HSEsol predicts that Zr6C in P-31m has a unit cell volume (Z = 1) of 145.0 Å³.
r2SCAN+rVV10 gives Cs₂PbSn₂Te₄ in C2/m, #12 a unit cell volume (18 atoms) of 706.3 Å³ and a volume per atom of 39.24 Å³.
DFT-PBE gives HfNbCN in R3m, #160 a volume of the conventional unit cell (hexagonal axes, Z = 3) of 139.0 Å³.
DFT (r2SCAN) predicts that Sc₂IrO₆ in P4₂/mnm, #136 has a volume of the conventional unit cell of 210.1 Å³ and a number of atoms in the cell of 18.
MACE-MPA-0 (machine-learned potential) gives ZrTa₂C₃ in Immm, #71 a cell volume (12 atoms) of 140.6 Å³.
DFT (r2SCAN) predicts that Ba4AgAuO4F2 in C2/m has a cell volume V of 539.2 Å³ and a number of formula units Z of 2.
hybrid DFT (HSE06) gives Sn₃MnO in Pm-3m, #221 a unit-cell volume (5 atoms) of 106.2 Å³.
PET-OMAD-S+D3(BJ) (machine-learned potential) gives AlSiCN in P3m1, #156 a unit cell volume (Z = 1) of 40.98 Å³.
hybrid DFT (HSE06) gives Ag₂AuRhS₄ in Pbam, #55 a conventional cell volume (16 atoms) of 317.8 Å³.
DFT-PBE predicts that CaSn2F6 in P-1 has a conventional cell volume (Z = 2) of 328.9 Å³ and a volume per atom of 18.27 Å³.
DFT-PBEsol gives Tl₃AsSe₃ in R3m, #160 a unit cell volume (hexagonal axes, Z = 3) of 584.0 Å³ and a volume per atom of 27.81 Å³.
r2SCAN+D3(BJ) predicts that Bi₄As₂S₃ in P-3m1, #164 has a unit cell volume (9 atoms) of 236.7 Å³.
DFT (LDA) gives InO in I4/mmm, #139 a cell volume V of 141.0 Å³ and a number of formula units Z of 4.
DFT (r2SCAN) predicts that TaNbWMo in P4mm, #99 has a cell volume of 66.89 Å³ and a number of atoms in the cell of 4.
DFT (r2SCAN) gives Li₂Sc₂MgTi₂B₁₂ in R3m, #160 a volume of the unit cell (hexagonal axes) of 562.0 Å³, a number of atoms in the cell of 57 and a volume per atom of 9.860 Å³.
DFT (r2SCAN) predicts that Zr₂Ni₄ZnAl in P-3m1, #164 has a volume of the unit cell (Z = 1) of 115.0 Å³.
DFT (r2SCAN) gives Zr₃ZnN in Cmcm, #63 a volume of the conventional unit cell (Z = 4) of 342.2 Å³.
DFT (r2SCAN) gives Nb₂Pt₉Zn in P4/mmm, #123 a cell volume V of 184.8 Å³ and a number of formula units Z of 1.
vdW-DF3-opt1 gives AgZnInS3 in Cm a unit cell volume (12 atoms) of 269.1 Å³ and a volume per atom of 22.42 Å³.
hybrid DFT (HSE06) predicts that Cu₃Ta₁₃ in Amm2, #38 has a unit cell volume of 547.9 Å³ and a number of formula units Z of 2.
DFT-PBEsol predicts that AlGa3S6 in P1 has a volume of the unit cell (10 atoms) of 213.4 Å³ and a volume per atom of 21.34 Å³.
DFT (r2SCAN) predicts that Ag₃O₄ in P2₁/c, #14 has a unit cell volume (14 atoms) of 182.8 Å³.
MS1 gives Ti₂MoPt in P4/mmm, #123 a unit cell volume (4 atoms) of 62.13 Å³ and a volume per atom of 15.53 Å³.
DFT-PBEsol predicts that Cd₃Zn₃SSe₅ in P3m1, #156 has a unit cell volume of 296.1 Å³ and a number of atoms in the cell of 12.